- Mg2Cd6S5Se3 (P3m1, no. 156), in the Mg2Zn6S5Se3 lattice: PBEsol electron effective mass m* 0.15 mₑ
- CrB-type NbB(111): r2SCAN specific surface energy 3.14 J m⁻²
- La4Ga3Si (Pmm2): r2SCAN elastic constant C44 27.4 GPa, elastic constant C55 20.7 GPa, elastic constant C66 50.1 GPa
- Nb8CN4 (P4/mmm): r2SCAN electronic DOS in a window of about ±0.4 eV centered on the Fermi energy 0.550 states/eV per atom
- KAg2NpBr8 (P-1, no. 2): r2SCAN+rVV10 electron effective mass m* 0.68 mₑ
- HfSn2SiO8 (I-4m2, no. 119): PET-OMat-S (machine-learned potential) lowest zone-center optical phonon frequency (negative if imaginary) 78.61 cm⁻¹
- TaNbAs2P2 (Pm, no. 6): r2SCAN Voigt–Reuss–Hill shear modulus 109.0 GPa, Hill-averaged Young's modulus 263.6 GPa, νH 0.210, aggregate compressional wave velocity VP 6.138 km/s, polycrystalline transverse sound velocity 3.720 km/s, ΘD (elastic) 475.4 K
- Mn2Co2Ir2AlSi (P-4m2, no. 115): r2SCAN reflectance at 450 nm 49 %, reflectance at 550 nm 45 %, reflectance at 633 nm 44 %, reflectance at 650 nm 44 %